Crystal & Space group & Functional & Result \\
\hline
trigonal Zr₄Al₂CO & P-31m, No. 162 & PBEsol & unit cell volume 392.2 Å³; number of atoms in the cell 24 \\
PdPtGe & P4/nmm & r²SCAN & unit cell volume (Z = 2) 95.52 Å³; volume per atom 15.92 Å³ \\